{"compound": "P-62m Yb3Si5(10-10)/P6_3mc CdBr2(0001) [4H polytype] contact", "method": "r2SCAN+rVV10 with HSE06 band edges", "remark": "this method failed a lab check: a barrier's change between two metals on one substrate", "electron barrier [eV]": 0.05, "hole barrier [eV]": 3.84}